monoclinic AgCuSe2 [P2_1/c] | r²SCAN | magnetic moment per atom: 0.0 μ_B/atom
monoclinic Ag3F6Mg [P2_1/c] | r²SCAN (remark: the magnetic order is undecided) | magnetic moment per atom: 0.1 μ_B/atom
orthorhombic lithium aluminum ditelluride (LiAlTe2) [Pna2_1] | HSE06+D3 | magnetic moment per atom: 0.0 μ_B/atom
MoFe2AlN [P4/mmm] | GGA-PBEsol | magnetic moment per atom: 0.7 μ_B/atom
monoclinic ordered Ba0.5Sr0.5MgZnP2 [P2_1/m] | r²SCAN+rVV10 | magnetic moment per atom: 0.0 μ_B/atom
orthorhombic CNb3Zr [Pnma] | LDA | magnetic moment per atom: 0.0 μ_B/atom
Ta2VMnCo2 [C2/m] | TASK (remark: doubtful) | magnetic moment per atom: 0.7 μ_B/atom
Fe5PtPdNi [Amm2] | GGA-PBEsol | magnetic moment per atom: 1.8 μ_B/atom
SrTiF5 [P21/c] | r²SCAN+U | magnetic moment per atom: 0.0 μ_B/atom
NaAg2OsBr8 [P2/m] | r²SCAN+rVV10 | magnetic moment per atom: 0.0 μ_B/atom
tetragonal CoInLa2Sn [P4/mmm] | r²SCAN | magnetic moment per atom: 0.0 μ_B/atom
Ti6Pd5Zn [Cmmm] | r²SCAN | magnetic moment per atom: 0.0 μ_B/atom
orthorhombic MnPdPtRh [Pmmm] | r²SCAN | magnetic moment per atom: 0.0 μ_B/atom
monoclinic Mg2Se6Tl3U [C2/m] | r²SCAN+rVV10 | magnetic moment per atom: 0.0 μ_B/atom
orthorhombic CCo2PY [Cmcm] | r²SCAN | magnetic moment per atom: 0.0 μ_B/atom
monoclinic CoNi2 [C2/m] | r²SCAN | magnetic moment per atom: 1.1 μ_B/atom
rhombohedral MnSc3Se8Tl4 [R-3m] | r²SCAN+rVV10 | magnetic moment per atom: 0.3 μ_B/atom
hexagonal AlNiP [P-6m2], cell parameters taken from MgNiP | HSE | magnetic moment per atom: 0.0 μ_B/atom
Ta2VO7 [Pnna] | r²SCAN+U+rVV10 (remark: the magnetic order is undecided) | magnetic moment per atom: 0.1 μ_B/atom
trigonal FHMg5O5 [P-3m1] | r²SCAN+rVV10 | magnetic moment per atom: 0.0 μ_B/atom
Ba4UN4 [C2] | r²SCAN (remark: the magnetic order is undecided) | magnetic moment per atom: 0.0 μ_B/atom
monoclinic EuF7Sn [P2_1], (100) facet, 11.8 Å thick | GGA-PBEsol | magnetic moment per atom: 0.7 μ_B/atom
tetragonal GaNiRh2 [P4/mmm] | r²SCAN | magnetic moment per atom: 0.5 μ_B/atom
cubic NiSnTh [F-43m] | r²SCAN | magnetic moment per atom: 0.0 μ_B/atom